Simulation summary

V2TiHfO8 (#44) by LAK (remark: another spin order may be lower) -> magnetic moment 2.00 μB per formula unit
IrRbSbO6 (#149) by DFT-PBEsol (remark: another spin order may be lower) -> magnetic moment 1.51 μB per formula unit
ZrO(SO4) (I-4m2) by DFT (r2SCAN) -> magnetic moment 0.00 μB per formula unit
BiFeO3 (P4mm) by LDA+U -> magnetic moment 0.00 μB per formula unit